DFT results

PBE run on YMg2Al (Cmcm) finished: magnetic moment per formula unit = 0.00 μB
r2SCAN+U+rVV10 run on Rb2CrMoCl6 (C2/c) finished: net magnetic moment = 0.00 μB/formula unit
r²SCAN run on CuNi3Ti (P-3m1) finished: total magnetic moment = 0.00 μB per formula unit
rVV10 run on V3PtS3Se5 (P3m1) (remark: another spin order may be lower) finished: magnetic moment = 3.08 μB/formula unit
r²SCAN run on Re25Ga4 (I-43m) finished: magnetic moment per formula unit = 0.00 μB
r2SCAN+rVV10 run on Ti2BN (Cmcm) finished: total spin moment = 0.00 μB/formula unit
r²SCAN run on Pb3P4O13 (P-1) finished: magnetic moment per formula unit = 0.00 μB
r²SCAN run on TaGa2O3 (P1) finished: total spin moment = 0.00 μB per formula unit
r²SCAN run on In3S4 (P-3m1) finished: M_tot per f.u. = 0.00 μ_B
HSE06 run on FeNa4O3 (Cc) (remark: other calculations of this phase find no net moment) finished: total magnetic moment = 4.0 μB/formula unit
r²SCAN run on NiY2Tb (Pnma) (remark: 4f moments left out) finished: total spin moment = 0.69 μB/formula unit
r²SCAN run on CrWCl4F2 (P-1) (remark: another spin order may be lower) finished: magnetic moment = 1.52 μB/formula unit
r2SCAN+rVV10 run on Cu4TiAs2P2 (R-3m) finished: total magnetization = 0.00 μB per formula unit
PBE+U run on Zn5Mn2Sr2F18 (P-1) (remark: another spin order may be lower) finished: total magnetization = 10.0 μB per formula unit
PBEsol run on Zr2TaC3 (I4/mmm) finished: total magnetic moment = 0.00 μB/formula unit
PBE run on CoRuMn2 (Pmmm) (remark: another spin order may be lower) finished: total magnetic moment per formula unit = 5.27 μB